First-principles data

At the SevenNet-0 (machine-learned potential) level, HfZrSnO6 (P3m1) shows a volume of the unit cell (9 atoms) of 101.8 Å³.
At the r2SCAN+SOC level, In1 Mg1 Ni2 (#123) shows a volume of the unit cell of 57.45 Å³ and a number of formula units Z of 1.
According to TPSS, O3 Pb1 W1 (#221) has a volume of the unit cell of 64.32 Å³ and a number of formula units Z of 1.
According to r2SCAN+U, Cr3VO6 (R-3) has a volume of the unit cell (hexagonal axes, 60 atoms) of 589.2 Å³.